First-principles data

At the LDA level, AlBN2 (space group P-4m2) (remark: doubtful: the cell and its end members may not have kept one structure) shows an energy of mixing from BN and AlN in the F-43m structure of 327.8 meV/atom.